Simulation summary

compound  space group  theory  density of states within about 0.4 eV of the Fermi energy [states/eV per atom]
NbPtSi  Pnma  AM05  0.572